## IInTe (P2$_{1}$/c)
r²SCAN+rVV10 results
electron band mass: 0.62 mₑ

## H$_{5}$PdRb$_{3}$ (P4/mbm)
r2SCAN results
electron band mass: 1.30 mₑ

## AgF$_{6}$IrMg (P$\bar{3}$1c)
r2SCAN results
electron band mass: 0.62 mₑ

## CsF$_{4}$NbNiO$_{2}$ (C2)
r²SCAN+U results
electron band mass: 2.00 mₑ